First-principles data

r²SCAN gives SrPd2Pt2Ag (space group Imm2) a volume of the unit cell (Z = 2) of 221.5 Å³. GGA-PBE predicts that Bi2O3 (space group P4_2/nmc, No. 137) has a volume of the unit cell of 359.6 Å³ and a number of atoms in the cell of 20. GGA-PBE gives PbZnSeTe (space group P3m1, No. 156) a volume of the unit cell (4 atoms) of 132.7 Å³. HSE06+D3 gives SnTeS4 (space group C2/m) a volume of the unit cell (Z = 2) of 289.8 Å³.